DFT results

Crystal  Symmetry  Functional  Saturation magnetic polarisation J_s [T]  Spin polarization of the density of states at the Fermi level [%]
F6KRb4  R-3c  DFT (r2SCAN)  0.050  -100